Computed values

Formula & Symmetry & Method & Strongest infrared line [cm-1] & Strongest infrared line's intensity [km/mol] & Total infrared intensity [km/mol] & Highest polar longitudinal frequency [cm-1] \\
\hline
half-Heusler HfCoBi & F-43m & r2SCAN & 219 & 1356 & 1370 & 264 \\
F6 Mg1 Ni1 Pd1 & P4$_{2}$nm & r2SCAN+U and HSE06 & 435 & 916 & 2217 & 555 \\
NaCu3Te2 & R-3m & r2SCAN & 120 & 201 & 676 & 203 \\
Ba2LaInS5 & Cmc21 & r2SCAN+rVV10 and r2SCAN & 186 & 728 & 3619 & 351 \\
Ba7Hf(BO3)6 & R-3 & r2SCAN & 1296 & 6971 & 25810 & 1349 \\
Ag1 Ca1 F1 Te1 & P4/nmm & r2SCAN & 214 & 533 & 1380 & 385 \\
rock salt manganese(II) telluride & Fm-3m & r2SCAN+rVV10 and HSE06 & 122 & 645 & 645 & 190 \\
Zn2InPN4 & Pmn21 & r2SCAN & 832 & 1464 & 7941 & 959 \\
Li$_{2}$SnF$_{6}$ (lithium hexafluorostannate) & P4$_{2}$/mnm & r2SCAN & 301 & 573 & 2373 & 632 \\
SrLa2IrO6 & P21/c & PBEsol+U & 353 & 1111 & 8615 & 631 \\
Ba3 Hf2 O9 Zr1 & P-3m1 & r2SCAN & 192 & 6501 & 18567 & 791 \\
Ba1 Cu2 Ge1 S3 Se1 & P1 & r2SCAN & 372 & 271 & 1529 & 393 \\